First-principles data

We ran PET-OMat-S (machine-learned potential) on zinc-blende ZnS (F-43m) and found that its cell volume V (8 atoms) is 161.6 Å³.

When Na5AlS4 (P-42m) is calculated with HSE06, the cell volume V is 254.3 Å³ and the number of formula units Z is 1.

We ran r2SCAN on ThCr2Si2 (I4/mmm) and found that its cell volume V (10 atoms) is 179.5 Å³.

When TiZrO4 (R-3m) is calculated with PBE, the cell volume V (hexagonal axes) is 185.4 Å³ and the number of atoms in the cell is 18.

When rock-salt NbC (Fm-3m) is calculated with PET-MAD-S 1.6 (machine-learned potential), the cell volume V is 91.13 Å³ and the number of formula units Z is 4.

When westerveldite (FeAs) is calculated with CHGNet 0.3.0 (machine-learned potential), the cell volume V (Z = 4) is 106.4 Å³.

We ran MACE-MPA-0 (machine-learned potential) on natrite (Na2CO3) and found that its cell volume V (Z = 4) is 294.0 Å³ and its volume per atom is 12.25 Å³.

We ran r2SCAN+D4 on HgV2O6 (C2/m) and found that its cell volume V (18 atoms) is 219.4 Å³ and its volume per atom is 12.19 Å³.

We ran PBE+U on Ba2EuWO6 (C2/m) and found that its cell volume V (20 atoms) is 326.6 Å³.

When B20 RuGe (P213) is calculated with PBEsol, the cell volume V (8 atoms) is 112.5 Å³ and the volume per atom is 14.06 Å³.

We ran PET-OMat-S (machine-learned potential) on GeSi2C2Sn (P3m1) and found that its cell volume V is 94.63 Å³ and its number of atoms in the cell is 6.

We ran PET-OMAD-S (machine-learned potential) on Zr6AgSn (Pm-3) and found that its cell volume V (8 atoms) is 168.0 Å³.

We ran r2SCAN on Sc5Si2Te2 (Cmce) and found that its cell volume V is 771.8 Å³ and its number of atoms in the cell is 36.

When WMoO6 (P21) is calculated with PET-OMat-S (machine-learned potential), the cell volume V (16 atoms) is 227.1 Å³.

We ran r2SCAN on SrMgAl (C2/m) and found that its cell volume V is 347.5 Å³, its number of atoms in the cell is 12 and its volume per atom is 28.96 Å³.

When AgAlSiO4 (I-4) is calculated with LDA, the cell volume V is 180.8 Å³ and the number of atoms in the cell is 14.